Within PET-OMat, DyTaN2 in P63/mmc is found to have a thermal pressure coefficient at 300 K from a machine-learning potential of 4.25 MPa/K.

Within PET-OMat, AcB2C2 in P4/mbm is found to have a thermal pressure coefficient at 300 K from a machine-learning potential of 2.16 MPa/K.

Within PET-MAD, ThRuPN in P4/nmm is found to have a thermal pressure coefficient at 300 K from a machine-learning potential of 2.42 MPa/K.

Na2CdSnSe4 in P2/m was studied in PET-OMAD, where its thermal pressure coefficient at 300 K from a machine-learning potential equals 2.50 MPa/K.

Within PET-OMAD, Na2AgBi in Cmcm is found to have a thermal pressure coefficient at 300 K from a machine-learning potential of 2.19 MPa/K.

Within PET-OMAD, ZrIrSb in F-43m is found to have a thermal pressure coefficient at 300 K from a machine-learning potential of 3.23 MPa/K.

manganese fluosilicate in P312 was studied in PET-OMat, where its thermal pressure coefficient at 300 K from a machine-learning potential equals 1.94 MPa/K.

Within PET-OMat, YRuSi3 in I4mm is found to have a thermal pressure coefficient at 300 K from a machine-learning potential of 3.71 MPa/K.

Within PET-OMAD, aluminum orthotantalate in C2/m is found to have a thermal pressure coefficient at 300 K from a machine-learning potential of 1.91 MPa/K.